Simulation summary

crystal	symmetry	theory	remark	result
Eu₃SnO	Pm-3m, No. 221	r²SCAN+rVV10	-	unit cell volume (Z = 1) 122.9 Å³
TaVNb₂S₁₀	Cm, No. 8	DFT-PBEsol	-	volume of the conventional unit cell 645.8 Å³; number of formula units Z 2; volume per atom 23.07 Å³
Nb₂Te₅	P-3m1, No. 164	r²SCAN+rVV10	-	unit cell volume (Z = 1) 202.1 Å³; volume per atom 28.87 Å³
Pt₂NI	P-4m2, No. 115	PET-OMAD-S (machine-learned potential)	doubtful: it relaxed to a cell whose proportions differ from the given one's by over 8%	unit cell volume (Z = 1) 72.92 Å³; volume per atom 18.23 Å³
Cs₂AlCl₅	P4/mmm, No. 123	PBEsol+D3(BJ)	-	cell volume 237.1 Å³; number of atoms in the cell 8
RbBO₂ (rubidium metaborate)	R-3c, No. 167	vdW-DF2	-	unit-cell volume (hexagonal axes) 1212 Å³; number of atoms in the cell 72
AlGaP2	Pmn21	DFT (r2SCAN)	-	unit cell volume (8 atoms) 163.1 Å³
K₄Cu₂Sb₃Te₈	P-3m1, No. 164	DFT (r2SCAN)	-	volume of the unit cell (Z = 1) 561.2 Å³; volume per atom 33.01 Å³
Sr2NbZrS2O4	I4/m	MACE-MPA-0 (machine-learned potential)	-	volume of the unit cell 337.6 Å³; number of formula units Z 2; volume per atom 16.88 Å³
SrSnO₃ (strontium stannate)	Imma, No. 74	WC	-	conventional cell volume 270.5 Å³; number of formula units Z 4; volume per atom 13.53 Å³
In2GaAlS6	R3	RPBE	-	unit cell volume (hexagonal axes) 633.7 Å³; number of atoms in the cell 30; volume per atom 21.12 Å³
CoNiCu	Imm2, No. 44	EAM (force field)	-	cell volume (6 atoms) 67.56 Å³
InGaAl₂Sb₄	Pmm2, No. 25	PET-MAD-S 1.6 (machine-learned potential)	-	volume of the conventional unit cell 245.1 Å³; number of formula units Z 1
Al₂O₃ (alumina)	P3₁21, No. 152	vdW-DF-C09	-	unit cell volume (15 atoms) 177.8 Å³
Y4InSn3	Pmm2	DFT (r2SCAN)	-	unit-cell volume (Z = 1) 221.7 Å³
Y₆Al₂C	Fm-3m, No. 225	DFT-PBEsol	-	cell volume (Z = 4) 882.1 Å³
Ba₅SbI₄	I4/m, No. 87	DFT (r2SCAN)	-	cell volume V (20 atoms) 866.4 Å³
V₂In	Cmcm, No. 63	DFT-PBEsol	-	unit cell volume 184.9 Å³; number of formula units Z 4
Ge6STe5	P1	SevenNet-0 (machine-learned potential)	-	cell volume 336.8 Å³; number of formula units Z 1
ZrSn3O8	P3m1	rigid-ion Morse (force field)	-	unit cell volume (Z = 1) 360.5 Å³
La₂PtSe	R-3m, No. 166	DFT (r2SCAN)	-	unit-cell volume (hexagonal axes, 12 atoms) 343.9 Å³
La₂Rh₄CuBi₃	P-4m2, No. 115	hybrid DFT (HSE06)	-	volume of the conventional unit cell 216.9 Å³; number of formula units Z 1
Co₂NiZnGa₂	P-3m1, No. 164	DFT (r2SCAN)	-	volume of the unit cell (Z = 1) 70.62 Å³; volume per atom 11.77 Å³
CsRbK2Ca4Sb4	I4mm	hybrid DFT (HSE06)	-	unit cell volume 986.5 Å³; number of atoms in the cell 24